First-principles data

## tetragonal InZrSc2O [P4/mmm, tetragonal]
r2SCAN results
unscreened Drude ħω_p: 3.19 eV
unscreened plasma energy (minimum over polarisation directions): 3.02 eV
energy of the lowest-lying plasmon: 8.08 eV
solar energy absorption of an opaque layer: 47 %
luminous transmittance T$_{lum}$ for a 10 nm thin film: 24 %
hyperbolic window width: 0.00 eV

## PuIn [P4/mmm]
r2SCAN results
unscreened Drude ħω_p: 2.35 eV
unscreened plasma energy (minimum over polarisation directions): 1.67 eV
energy of the lowest-lying plasmon: 12.36 eV
−ε′/ε″ (633 nm): 0.12
solar energy absorption of an opaque layer: 39 %
luminous transmittance T$_{lum}$ for a 10 nm thin film: 22 %

## La$_4$AgC [#15]
r2SCAN results
unscreened Drude ħω_p: 1.97 eV
unscreened plasma energy (minimum over polarisation directions): 1.81 eV
energy of the lowest-lying plasmon: 10.59 eV
−ε′/ε″ (633 nm): 0.23
solar energy absorption of an opaque layer: 42 %
luminous transmittance T$_{lum}$ for a 10 nm thin film: 33 %

## LaRh$_2$GaSb [#129]
r2SCAN results
unscreened Drude ħω_p: 3.45 eV
unscreened plasma energy (minimum over polarisation directions): 2.82 eV
energy of the lowest-lying plasmon: 13.53 eV
solar energy absorption of an opaque layer: 46 %
luminous transmittance T$_{lum}$ for a 10 nm thin film: 28 %
hyperbolic window width: 0.00 eV

## HfZrSnN [#187]
r2SCAN results
unscreened Drude ħω_p: 5.49 eV
unscreened plasma energy (minimum over polarisation directions): 3.36 eV
energy of the lowest-lying plasmon: 15.59 eV
solar energy absorption of an opaque layer: 39 %
luminous transmittance T$_{lum}$ for a 10 nm thin film: 22 %
hyperbolic window width: 0.00 eV

## LaMgZn$_2$Ge$_2$ [#164]
r2SCAN results
unscreened Drude ħω_p: 5.21 eV
unscreened plasma energy (minimum over polarisation directions): 3.36 eV
energy of the lowest-lying plasmon: 13.87 eV
solar energy absorption of an opaque layer: 42 %
luminous transmittance T$_{lum}$ for a 10 nm thin film: 23 %
hyperbolic window width: 0.00 eV

## Cs$_2$CoBr$_4$Cl$_2$ [#71]
r²SCAN+U+rVV10 results
unscreened Drude ħω_p: 1.70 eV
energy of the lowest-lying plasmon: 1.48 eV
spectral width of the transmission window above the plasmon: 1.02 eV
solar energy absorption of an opaque layer: 77 %
luminous transmittance T$_{lum}$ for a 10 nm thin film: 94 %
interband ε$_2$ averaged over 800–2500 nm: 4.5

## Ti$_4$C$_2$Se [#63]
r2SCAN results
unscreened Drude ħω_p: 2.83 eV
unscreened plasma energy (minimum over polarisation directions): 2.36 eV
energy of the lowest-lying plasmon: 21.00 eV
solar energy absorption of an opaque layer: 46 %
luminous transmittance T$_{lum}$ for a 10 nm thin film: 29 %
hyperbolic window width: 0.00 eV

## YIr$_2$Ga$_2$ [#129]
r2SCAN results
unscreened Drude ħω_p: 4.29 eV
unscreened plasma energy (minimum over polarisation directions): 3.42 eV
energy of the lowest-lying plasmon: 14.68 eV
−ε′/ε″ (633 nm): 0.01
solar energy absorption of an opaque layer: 42 %
luminous transmittance T$_{lum}$ for a 10 nm thin film: 22 %

## Ca$_2$Cu$_4$Zn$_3$Al [#115]
r2SCAN results
unscreened Drude ħω_p: 5.93 eV
unscreened plasma energy (minimum over polarisation directions): 4.88 eV
energy of the lowest-lying plasmon: 11.63 eV
−ε′/ε″ (633 nm): 2.2
solar energy absorption of an opaque layer: 19 %
luminous transmittance T$_{lum}$ for a 10 nm thin film: 38 %

## YRh$_4$Ga$_2$Al [#166]
r2SCAN results
unscreened Drude ħω_p: 4.02 eV
unscreened plasma energy (minimum over polarisation directions): 2.75 eV
energy of the lowest-lying plasmon: 17.19 eV
solar energy absorption of an opaque layer: 46 %
luminous transmittance T$_{lum}$ for a 10 nm thin film: 23 %
hyperbolic window width: 0.00 eV

## Au$_4$GaGe [#123]
r2SCAN results
unscreened Drude ħω_p: 8.02 eV
unscreened plasma energy (minimum over polarisation directions): 7.96 eV
energy of the lowest-lying plasmon: 11.42 eV
−ε′/ε″ (633 nm): 2.4
solar energy absorption of an opaque layer: 19 %
luminous transmittance T$_{lum}$ for a 10 nm thin film: 39 %

## MnCuAl$_2$ [#123]
r2SCAN results
unscreened Drude ħω_p: 4.63 eV
unscreened plasma energy (minimum over polarisation directions): 4.44 eV
energy of the lowest-lying plasmon: 17.63 eV
solar energy absorption of an opaque layer: 38 %
luminous transmittance T$_{lum}$ for a 10 nm thin film: 17 %
hyperbolic window width: 0.00 eV

## CaAg$_5$ [#216]
r2SCAN results
unscreened Drude ħω_p: 5.87 eV
energy of the lowest-lying plasmon: 5.89 eV
−ε′/ε″ (633 nm): 1.8
solar energy absorption of an opaque layer: 23 %
luminous transmittance T$_{lum}$ for a 10 nm thin film: 44 %
interband ε$_2$ averaged over 800–2500 nm: 36

## HfNbSi2 [Pmc21]
r2SCAN results
unscreened Drude ħω_p: 3.99 eV
unscreened plasma energy (minimum over polarisation directions): 3.56 eV
energy of the lowest-lying plasmon: 19.47 eV
−ε′/ε″ (633 nm): 0.01
solar energy absorption of an opaque layer: 44 %
luminous transmittance T$_{lum}$ for a 10 nm thin film: 25 %

## Ca$_2$AuGa$_2$ [#12]
r2SCAN results
unscreened Drude ħω_p: 3.30 eV
unscreened plasma energy (minimum over polarisation directions): 2.37 eV
energy of the lowest-lying plasmon: 12.16 eV
−ε′/ε″ (633 nm): 0.39
solar energy absorption of an opaque layer: 40 %
luminous transmittance T$_{lum}$ for a 10 nm thin film: 32 %

## La$_3$Cu$_4$Au$_2$ [#12]
r2SCAN results
unscreened Drude ħω_p: 4.75 eV
unscreened plasma energy (minimum over polarisation directions): 3.94 eV
energy of the lowest-lying plasmon: 11.65 eV
−ε′/ε″ (633 nm): 1.6
solar energy absorption of an opaque layer: 33 %
luminous transmittance T$_{lum}$ for a 10 nm thin film: 51 %

## monoclinic PtRu2La6Cl3 [C2/m, monoclinic]
r²SCAN+rVV10 results
unscreened Drude ħω_p: 2.65 eV
unscreened plasma energy (minimum over polarisation directions): 0.81 eV
energy of the lowest-lying plasmon: 11.05 eV
solar energy absorption of an opaque layer: 58 %
luminous transmittance T$_{lum}$ for a 10 nm thin film: 39 %
hyperbolic window width: 0.10 eV

## Y$_3$RuGa$_3$Sn$_2$ [#189]
r2SCAN results
unscreened Drude ħω_p: 1.92 eV
unscreened plasma energy (minimum over polarisation directions): 1.60 eV
energy of the lowest-lying plasmon: 14.16 eV
solar energy absorption of an opaque layer: 48 %
luminous transmittance T$_{lum}$ for a 10 nm thin film: 21 %
hyperbolic window width: 0.00 eV

## MgZrFe$_4$ [#216]
r2SCAN results
unscreened Drude ħω_p: 3.56 eV
energy of the lowest-lying plasmon: 15.16 eV
−ε′/ε″ (633 nm): 0.04
solar energy absorption of an opaque layer: 39 %
luminous transmittance T$_{lum}$ for a 10 nm thin film: 23 %
interband ε$_2$ averaged over 800–2500 nm: 48

## Sc$_6$NiP$_2$ [#189]
r2SCAN results
unscreened Drude ħω_p: 2.30 eV
unscreened plasma energy (minimum over polarisation directions): 1.48 eV
energy of the lowest-lying plasmon: 15.82 eV
solar energy absorption of an opaque layer: 51 %
luminous transmittance T$_{lum}$ for a 10 nm thin film: 37 %
hyperbolic window width: 0.00 eV

## La$_2$CuIn [#123]
r2SCAN results
unscreened Drude ħω_p: 4.12 eV
unscreened plasma energy (minimum over polarisation directions): 4.00 eV
energy of the lowest-lying plasmon: 11.32 eV
−ε′/ε″ (633 nm): 0.07
solar energy absorption of an opaque layer: 40 %
luminous transmittance T$_{lum}$ for a 10 nm thin film: 22 %

## UIr$_2$Ge$_2$ [#129]
r2SCAN results
unscreened Drude ħω_p: 2.80 eV
unscreened plasma energy (minimum over polarisation directions): 1.58 eV
energy of the lowest-lying plasmon: 18.24 eV
solar energy absorption of an opaque layer: 46 %
luminous transmittance T$_{lum}$ for a 10 nm thin film: 28 %
hyperbolic window width: 0.00 eV

## Pd$_8$Bi$_2$S [#71]
r2SCAN results
unscreened Drude ħω_p: 3.39 eV
unscreened plasma energy (minimum over polarisation directions): 2.46 eV
−ε′/ε″ (633 nm): 0.25
solar energy absorption of an opaque layer: 41 %
luminous transmittance T$_{lum}$ for a 10 nm thin film: 26 %
hyperbolic window width: 0.00 eV

## Zr$_2$PtGe$_2$ [#127]
r2SCAN results
unscreened Drude ħω_p: 2.42 eV
unscreened plasma energy (minimum over polarisation directions): 2.33 eV
energy of the lowest-lying plasmon: 17.13 eV
solar energy absorption of an opaque layer: 48 %
luminous transmittance T$_{lum}$ for a 10 nm thin film: 25 %
hyperbolic window width: 0.00 eV

## Co$_2$WAl [#123]
r2SCAN results
unscreened Drude ħω_p: 4.60 eV
unscreened plasma energy (minimum over polarisation directions): 3.83 eV
energy of the lowest-lying plasmon: 21.79 eV
solar energy absorption of an opaque layer: 44 %
luminous transmittance T$_{lum}$ for a 10 nm thin film: 22 %
hyperbolic window width: 0.00 eV

## CaPtAu [#74]
r2SCAN results
unscreened Drude ħω_p: 3.85 eV
unscreened plasma energy (minimum over polarisation directions): 3.61 eV
−ε′/ε″ (633 nm): 0.47
solar energy absorption of an opaque layer: 37 %
luminous transmittance T$_{lum}$ for a 10 nm thin film: 29 %
hyperbolic window width: 0.00 eV

## La$_4$BiNS$_2$ [#63]
r²SCAN+rVV10 results
unscreened Drude ħω_p: 2.07 eV
unscreened plasma energy (minimum over polarisation directions): 1.22 eV
energy of the lowest-lying plasmon: 12.09 eV
solar energy absorption of an opaque layer: 65 %
luminous transmittance T$_{lum}$ for a 10 nm thin film: 53 %
hyperbolic window width: 0.17 eV

## Sr$_2$PtGeN [#11]
r2SCAN results
unscreened Drude ħω_p: 3.16 eV
unscreened plasma energy (minimum over polarisation directions): 1.26 eV
energy of the lowest-lying plasmon: 11.44 eV
solar energy absorption of an opaque layer: 54 %
hyperbolic window width: 1.05 eV

## Ba$_3$AuO [#12]
r²SCAN+rVV10 results
unscreened Drude ħω_p: 1.95 eV
unscreened plasma energy (minimum over polarisation directions): 1.59 eV
−ε′/ε″ (633 nm): 0.25
solar energy absorption of an opaque layer: 56 %
luminous transmittance T$_{lum}$ for a 10 nm thin film: 57 %
hyperbolic window width: 0.00 eV

## LaNiIrAl$_5$ [#44]
r2SCAN results
unscreened Drude ħω_p: 4.51 eV
unscreened plasma energy (minimum over polarisation directions): 3.78 eV
energy of the lowest-lying plasmon: 15.19 eV
−ε′/ε″ (633 nm): 0.06
solar energy absorption of an opaque layer: 41 %
luminous transmittance T$_{lum}$ for a 10 nm thin film: 25 %

## Zr4C2Te [R-3m]
r2SCAN results
unscreened Drude ħω_p: 2.54 eV
unscreened plasma energy (minimum over polarisation directions): 1.29 eV
energy of the lowest-lying plasmon: 18.31 eV
−ε′/ε″ (633 nm): 0.01
solar energy absorption of an opaque layer: 50 %
luminous transmittance T$_{lum}$ for a 10 nm thin film: 41 %